- LiAsF6·3H2O (space group P63mc, #186), holes: HSE06 + spin-orbit coupling Seebeck coefficient α for a doping density of 1e+18/cm³ at 300 K 708 μV K⁻¹, Seebeck coefficient α for a doping density of 1e+19/cm³ at 300 K 509 μV K⁻¹, Seebeck coefficient α for a doping density of 1e+20/cm³ at 300 K 309 μV K⁻¹, Seebeck coefficient α for a doping density of 1e+21/cm³ at 300 K 97 μV K⁻¹
- AgMnCrS4 (space group Imma): r2SCAN Ag RMS displacement per axis at 298 K 0.109 Å, Mn RMS displacement per axis at 298 K 0.084 Å, Cr RMS displacement per axis at 298 K 0.084 Å, S RMS displacement per axis at 298 K 0.089 Å
- a-Si21.1Y16.6O52.3N10: r2SCAN (remark: a learned potential made the glass) computed E_g (with band tails) 4.073 eV
- ZnBa2TeO6 (space group Fm-3m, #225): r²SCAN + spin-orbit coupling carrier concentration n = p in the undoped material at 900 K 8.8e+15 cm⁻³
- CdAg2GeS2TeSe (space group P1, #1): PET-MAD-S 1.6 (machine-learned potential) transverse elastic wave velocity in the polycrystal 1.622 km/s, Debye temperature from elastic constants 184.2 K
- Cu2Pt4Co (space group Cmmm, #65): r2SCAN real part of the dielectric function at 633 nm -13, imaginary permittivity ε″ at 633 nm 25
- Sb(0001)/ZnO(11−20): r²SCAN+rVV10 (remark: this method failed a lab check: a work of adhesion's change between two substrates) work of separation 0.58 J/m2, adhesion work (no more than twice the surface energy of the metal) 0.58 J/m2, θ_c 22 °
- scheelite ytterbium orthophosphate, at a temperature of 300 K: r2SCAN median phonon mean free path for heat conduction 37 nm, median speed of heat-carrying phonons 3.1 km/s, median τ of heat-carrying phonons 11 ps
- OsY4Br4 (space group C2/c, #15): HSE06 computed minimum direct energy gap 1.32 eV, computed band gap with SOC 1.18 eV, computed minimum direct band gap with spin-orbit coupling 1.21 eV
- Al9Pt3Y (space group R32, #155): r2SCAN absorption cross section per unit volume of a small sphere in water from 400 to 700 nm 9.4 μm²/μm³, absorption cross section per unit volume of a small sphere in water from 700 to 1350 nm 4.6 μm²/μm³
- PbGe7 (space group P3m1, #156): AM05 (remark: doubtful: it includes the strain energy of another functional's geometry) heat of formation 0.13 eV/atom
- MoTiC2 (space group R-3m, #166): r2SCAN K_0 310 GPa
- IrCa2O4(010) surface (space group Cmmm, #65), top layer a half layer of IrO2, then O: r2SCAN site-projected magnetic moment of the outermost Ir atoms 0.35 μ_B
- TiVGe4 (space group C2/m, #12): HSE06 (remark: without LO-TO splitting) highest phonon wavenumber at q = 0 (without LO–TO splitting) 265 cm⁻¹
- C7H5O2Cl (chlorobenzoic acid) (space group P-1, #2): r²SCAN+rVV10 K_0 14 GPa
- HfZrMnRh (space group P4mm), (101) surface, ending in Hf over Rh: r2SCAN work function φ 3.65 eV
- TiCr5Ge2 (space group P-4m2), at 12 GPa: PET-OMat-S (machine-learned potential) V/N 11.9 Å³ per atom
- Ge on (110) Si with Al substitution for either Ge or Si at the interface, 1.59·10¹⁴ at./cm²: HSE06 ΔE_seg (bulk Si → interface) -0.59 eV, ΔE_seg (bulk Ge → interface) 0.07 eV, partition energy ΔE_part (in Ge relative to in Si) -0.66 eV
- MoWCr2Ba4O12 (space group R-3m, #166): r²SCAN+U n(Ba 5p) per atom summed over filled states 5.9, occupied Ba 5p band centre relative to the VBM -11.95 eV, n(Cr 3d) per atom summed over filled states 4.1, occupied Cr 3d band centre relative to the VBM -3.38 eV, n(W 5d) per atom summed over filled states 3.0, occupied W 5d band centre relative to the VBM -6.15 eV
- Bi2Sn2Hg (space group C2/m, #12): r²SCAN+rVV10 elastic stiffness C44 19.0 GPa, elastic stiffness C55 31.5 GPa, elastic stiffness C66 21.3 GPa, elastic stiffness C15 1.7 GPa, elastic stiffness C25 -19.5 GPa, elastic stiffness C35 13.5 GPa
- Cu2Pd5Mn (space group I4/mmm, #139): r2SCAN Cu NQCC (absolute value) 10.4 MHz, max. NQR freq. (Cu) 5.55 MHz
- NiCo7 (space group Fm-3m, #225), double counting: fixed, bands: r2scan, kelvin: 600: r²SCAN+DMFT at 600 K with a fixed double counting relative DMFT spectral weight of the magnetic ions at the poorer gap edge (taken as 0 for no gap or a gap set by a wide band) 0.00 %
- LiY(CO3)2 (space group C2/c): r2SCAN electron band mass 2.00 m_e
- PtBaTeO6 (space group P312, #149): G0W0+BSE n at 589 nm including e–h interaction 2.011
- AuCu3Y4 (space group Pmm2, #25): r2SCAN mean Bader basin volume V_Bader of Y 17.4 Å³, mean Bader basin volume V_Bader of Cu 25.4 Å³, mean Bader basin volume V_Bader of Au 31.6 Å³
- AgSrIO6 (space group P312, #149): HSE06 computed band-gap energy 1.86 eV
- In5Ni2La (space group Immm, #71): r2SCAN hyperbolic bandwidth 0.00 eV, average imaginary part of the interband relative permittivity (800–2500 nm) 33
- HfCoPdIn (space group P4/nmm): PET-OMat-S (machine-learned potential) K_0 146 GPa
- Na3SbO3 (space group I-43m, #217), Sb interstitial (Sb_i), at the defect's most favorable μ limit: r²SCAN with HSE06 band edges (remark: further charges may be stable) E_f(q = +1, E_F = E_VBM) 1.93 eV, E_f(q = 0, E_F = E_VBM) 3.96 eV, E_f(q = -1, E_F = E_VBM) 6.42 eV, E_f(q = -2, E_F = E_VBM) 10.98 eV
- Au2Y3Ge4(010) surface (space group C2/m, #12), 4.4 Å thin film: r2SCAN ⟨d_NN⟩ 2.727 Å, film thickness measured between the outermost atomic centers 2.735 Å, shortest nearest-neighbor distance 2.557 Å
- Ni2BiYO6 (space group R3, #146): r²SCAN+U and HSE06 highest longitudinal piezoelectric constant e 1.41 C m⁻², largest longitudinal piezoelectric modulus d 8.9 pC/N, largest piezoelectric shear constant d 9.8 pC/N, magnitude of the piezoelectric charge constant under hydrostatic pressure 6.5 pC/N, maximum longitudinal g coefficient 67.6 mV m/N, max. thickness-mode k² 8.2 %
- Ca3Sr5N4Se (space group Cm, #8): r2SCAN electron band mass 1.30 m_e